DFT results

Ba3CoC4 (No. 12); r2SCAN meta-GGA; C44 21.1 GPa; C55 28.7 GPa; C66 9.9 GPa; C15 -20.2 GPa; C25 13.3 GPa; C35 12.3 GPa
MgHgPtO4 (No. 74); r2SCAN meta-GGA; electron DOS mass mde 0.50 m_0; conduction band effective density of states Nc at 300 K 8.9e+18 cm^-3; energy separation to the next conduction band 0.92 eV; effective mass (holes) 2.3 m_0; density of states effective mass of holes 2.3 m_0; VB effective density of states at 300 K 8.9e+19 cm^-3
Cu2MgTiS4 (I-42m), Pr on Cu's site; r2SCAN with HSE06 band edges (remark: further charges may be stable); 0–0 transition energy for hole capture starting from charge state +1 1.35 eV; relaxation energy for hole capture in charge state +1 0.11 eV; emission maximum assuming radiative hole capture by a center of charge +1 1.25 eV; PL band width W(300 K) for hole capture by the +1 state 0.18 eV
NbNiB2 (No. 62); r2SCAN meta-GGA; mean atomic volume 9.6 A^3/atom
(10-1)-oriented Cs(C2HO4)(C2H2O4)·2H2O surface (No. 2), outermost layer O, subsurface 2 H, from the bulk band edges; r2SCAN+rVV10; E_vac − E_VBM 6.62 eV
Rb2Cu3FeF12 (No. 1); r2SCAN+U; distance to the convex hull 2 meV/atom; crystallographic density Dx 3.99 g/cm^3
AgInGa4S4Se4 (No. 111), shear strain of +0.75% between the [110] and [001] directions; PET-OMAD-S (machine-learned potential); energy relative to the unstrained structure 0.070 meV/atom; shear stress σs 0.149 GPa
half-Heusler GdPdBi; HSE06 hybrid DFT; m_spin(Gd) 7.07 Bohr magnetons
Sr2NiPd3Sb4 (No. 115); r2SCAN meta-GGA; Re(ε) at 633 nm -4.4; imaginary relative permittivity (2nk) at 633 nm 7.6
NaMgF3(001) (Pnma)/LaGaO3(001) (Pnma) junction; r2SCAN+rVV10; interface separation energy 2.08 J/m^2; minimum interfacial distance 1.99 Å; potential step due to the interface dipole -0.30 eV
Al4AsSb3 (No. 25); AM05 (remark: doubtful: it includes the strain energy of another functional's geometry); total-energy difference E − E(ordered I-42m) 3.300 meV/atom
La2Ta3O8S2 (No. 58), 600 K; r2SCAN meta-GGA; phononic part of the thermal conductivity for heat flow along the crystallographic a axis 2.5 W/m·K; lattice thermal conductivity κl in the b direction 1.7 W/m·K; κL along c 3.3 W/m·K
LiCu2Si (No. 225); r2SCAN+rVV10; formation energy from the elements -0.23 eV atom⁻¹
SnTa(PO4)3 (No. 161); r2SCAN meta-GGA; ordinary refractive index 1.696; n (E ∥ c) 1.674
non-crystalline germanium-arsenic-selenium (34 at.% Ge, 15 at.% As and 51 at.% Se); r2SCAN+rVV10 (remark: a learned potential made the glass); mass density ρm 4.54 g/cm^3
tetragonal chromium monoboride (No. 141), at 15 GPa; r2SCAN meta-GGA; ΔV/V0 -4.114 %
FeGaF5 (C2/m); r2SCAN+U; maximum spin moment within an atomic sphere 3.41 Bohr magnetons
interface between largely disordered LaNb and ZrO2, with 7 O/nm² at the interface; r2SCAN with HSE06 band edges (remark: a learned potential made the glass; doubtful); φBp 4.40 eV
Ba15SrBi8Al8O48 (R3m); r2SCAN meta-GGA (remark: the magnetic order is undecided); net magnetic moment μ 0.03 μB/atom
Hf2RuB2 (No. 127); r2SCAN meta-GGA; net μ_spin (SOC) 0.05 μB per formula unit
TiV2CrN4 (No. 65); MS-B86bl; density of states within about 0.2 eV of the Fermi energy 0.659 states/eV per atom; spin polarization P close to the Fermi level 43.69 %; highest spin magnetic moment among all atomic sites 2.497 Bohr magnetons
monoclinic Cr5Te8 (C2/m); r2SCAN+rVV10; computed band-gap energy (incl. SOC) 0.00 eV
CsTl(HF2)2 (I422); r2SCAN meta-GGA; distance between the nearest hydrogen and fluorine atoms 1.14 Å; distance between the nearest cesium and fluorine atoms 2.99 Å; distance between the nearest thallium and fluorine atoms 2.99 Å
CuNiCr2O8 (No. 12); r2SCAN+U; Vzz(Cu) 22.9 ×10²¹ V/m²; ηQ(Cu) 0.10; abs(CQ) for Cu 122 MHz; highest pure quadrupole resonance frequency of copper 60.9 MHz; Vzz(Ni) 0.46 ×10²¹ V/m²; ηQ(Ni) 0.78
MnTiVSe4 (Cm); r2SCAN meta-GGA; mean vibrational frequency 164 cm^-1; equivalent Debye temperature for the first phonon frequency moment 315 K; largest phonon DOS gap 0 cm^-1; phonon zero-point energy EZP 30.6 meV/atom; specific heat cv at 298 K 0.351 J/(g K)
PbMo(BO3)2 (R-3); r2SCAN+U; formation energy from the elements -2.23 eV atom⁻¹
Pu7SiCl12 (No. 148); r2SCAN+U; magnitude of the Si spin magnetic moment with spin-orbit coupling 0.17 Bohr magnetons; net μ_spin (SOC) 39.03 μB per formula unit
Ba2CuAuO4 (No. 12); SCAN+rVV10 (remark: doubtful); conduction-band effective mass 1.77 m_0
black elemental phosphorus; HSE06 + SOC; intrinsic thermopower at 300 K with a scattering rate proportional to the density of states -108 μV K⁻¹; intrinsic thermopower at 600 K with a scattering rate proportional to the density of states 18 μV K⁻¹; intrinsic thermopower at 900 K with a scattering rate proportional to the density of states 80 μV K⁻¹
interface between crystalline Hf3Al and ZrO2, with 2 O/nm² at the interface; r2SCAN with HSE06 band edges (remark: a learned potential made the glass; doubtful); φBp 4.295 eV
I4/mmm WSi2(001) on Pnma Ir2Si(001); r2SCAN+rVV10; interface separation energy 4.12 J/m^2; minimum interfacial distance 2.30 Å; contact potential difference -0.51 eV
La3Cu (Imm2), (100) surface, 5.4 Å film; r2SCAN meta-GGA; average nearest-neighbour interatomic distance 2.945 Å; slab thickness between the outermost nuclei 3.695 Å; minimum atomic pair distance r_min 2.717 Å